| compound | symmetry | method | hyperbolic window width [eV] | average interband contribution to Im(ε) in the 800–2500 nm range |
|---|---|---|---|---|
| monoclinic Zr₂PtCu | P2₁/m | r2SCAN meta-GGA | 0.00 | 42 |
| monoclinic YZrCu | C2/m | r2SCAN meta-GGA | 0.00 | 44 |